Computed values

Crystal  Space group  Method  Remark  Result
CoPtN  P4/mmm  r2SCAN  -  unit cell volume (Z = 1) 35.31 Å³; volume per atom 11.77 Å³
AgScHfO4  Pmc2_1, No. 26  r2SCAN  -  volume of the conventional unit cell (28 atoms) 346.4 Å³
Ga3AlP2As2  Pmm2, No. 25  AM05  -  unit-cell volume (8 atoms) 172.0 Å³; volume per atom 21.51 Å³
graphite (carbon)  P6_3/mmc, No. 194  rev-vdW-DF2  -  unit cell volume (4 atoms) 34.83 Å³
cubic Laves phase CaAl2  -  r2SCAN  -  cell volume V (24 atoms) 508.2 Å³
scandium sesquiselenide  C2/m, No. 12  r2SCANh  -  unit-cell volume (Z = 4) 485.7 Å³
Sr4GeSeI2  P2/m, No. 10  PET-OMat-S (machine-learned potential)  -  cell volume 299.6 Å³; number of formula units Z 1; volume per atom 37.45 Å³
T2-Ta5B2Si  I4/mcm  PBEsol  -  unit cell volume 441.3 Å³; number of atoms in the cell 32
Mg7Sn  I4/mmm, No. 139  MACE-MPA-0 (machine-learned potential)  -  conventional cell volume 367.2 Å³; number of atoms in the cell 16
Ti3VSe6  R-3, No. 148  r2SCAN  -  cell volume (hexagonal axes, Z = 3) 618.6 Å³
Hf5Au3  P4/mmm  PBEsol  -  unit cell volume 155.7 Å³; number of formula units Z 1; volume per atom 19.47 Å³
Be3HgTe4  P-43m, No. 215  PET-OMAD-S (machine-learned potential)  -  volume of the conventional unit cell 199.8 Å³; number of atoms in the cell 8; volume per atom 24.98 Å³
BeZnS2  P3m1, No. 156  PBE  -  unit cell volume (4 atoms) 69.22 Å³
zinc monoselenide  Fm-3m, No. 225  HSE06+D3  -  unit cell volume 144.3 Å³; number of atoms in the cell 8; volume per atom 18.04 Å³
GaScAlBN4  Aem2, No. 39  PBE  -  unit cell volume 327.8 Å³; number of formula units Z 4
ScZrFe4  F-43m, No. 216  r2SCAN  -  cell volume 353.5 Å³; number of atoms in the cell 24; volume per atom 14.73 Å³
PbCuCmSe3  Cmcm, No. 63  r2SCAN+rVV10  -  conventional cell volume 588.5 Å³; number of atoms in the cell 24; volume per atom 24.52 Å³
Co2AgAl2  Cm, No. 8  HSE06  doubtful  conventional cell volume 143.0 Å³; number of formula units Z 2; volume per atom 14.30 Å³
bcc cobalt metal  -  r2SCAN  -  unit cell volume 22.15 Å³; number of atoms in the cell 2
TaNi3Al2  P4/mmm, No. 123  PBEsol  -  unit cell volume (6 atoms) 74.43 Å³
Pt4GeSi3  Pm, No. 6  PET-OMat-S (machine-learned potential)  -  unit cell volume (8 atoms) 125.6 Å³; volume per atom 15.70 Å³
Cu6Au3Be2Zn4  C2/m  r2SCAN  -  unit cell volume 387.3 Å³; number of atoms in the cell 30; volume per atom 12.91 Å³
Ni2PdAu  Pmm2, No. 25  PBE  -  unit-cell volume (4 atoms) 56.30 Å³
arsenic dioxide  Pnma, No. 62  r2SCAN+D4  -  conventional cell volume 324.5 Å³; number of formula units Z 8